Calculated properties

Crystal	Space group	Functional	Result
CaPt3P	P4mm	r²SCAN	cell volume 87.35 Å³; number of atoms in the cell 5
Ag2ZrTeO6	R3	HSE06	cell volume (hexagonal axes, Z = 3) 426.0 Å³
NaCaSbTe3	#44	r²SCAN	cell volume 382.2 Å³; number of formula units Z 2
InBGe	#194	PBEsol	cell volume (6 atoms) 109.8 Å³; volume per atom 18.29 Å³
SmMgAu2	#225	r²SCAN	cell volume 340.6 Å³; number of formula units Z 4; volume per atom 21.29 Å³
Zn2SSe	#115	Stillinger-Weber (force field)	cell volume 85.90 Å³; number of formula units Z 1
Nb4Mo2C5	#12	r²SCAN	cell volume (22 atoms) 261.1 Å³; volume per atom 11.87 Å³
Ta5Mo2	C2/m	PBEsol	cell volume 236.6 Å³; number of atoms in the cell 14; volume per atom 16.90 Å³
Pd3In7	#229	r²SCAN	cell volume (40 atoms) 858.0 Å³
HfTa3V4	#123	SG4	cell volume 126.8 Å³; number of formula units Z 1
MgSO	Imm2	MS1	cell volume 88.12 Å³; number of atoms in the cell 6
Sn3GeSi2N8	Pm	LDA	cell volume 183.9 Å³; number of formula units Z 1; volume per atom 13.14 Å³
InAlN2	#156	AM05	cell volume 52.16 Å³; number of formula units Z 1
Zn2ScSbO6	#146	r²SCAN	cell volume (hexagonal axes) 332.7 Å³; number of atoms in the cell 30
Zr3Si3N8	#44	PET-OMat-S+D3(BJ) (machine-learned potential)	cell volume (Z = 2) 323.0 Å³
LaAt2Br	#63	r2SCAN+rVV10	cell volume 629.3 Å³; number of formula units Z 4
Co2Te3O8	C2/c	MACE-MPA-0 (machine-learned potential)	cell volume 797.6 Å³; number of formula units Z 4
La3BiS6	R-3	r²SCAN	cell volume (hexagonal axes, Z = 6) 1784 Å³; volume per atom 29.74 Å³
Ag2CdTiS2Te2	#42	HISS	cell volume (32 atoms) 881.2 Å³
Bi2Ge2S5	#164	r²SCAN	cell volume (Z = 1) 215.6 Å³; volume per atom 23.96 Å³
stannite copper cadmium tin sulphide	-	PBEsol	cell volume (Z = 2) 331.1 Å³; volume per atom 20.70 Å³
Ba2LaV2O7	#139	r²SCAN	cell volume (24 atoms) 325.7 Å³
Ba4NiPtAu2	#25	r²SCAN	cell volume (8 atoms) 253.6 Å³
SrGaGeH	#156	PET-OMAD-S (machine-learned potential)	cell volume (4 atoms) 74.19 Å³; volume per atom 18.55 Å³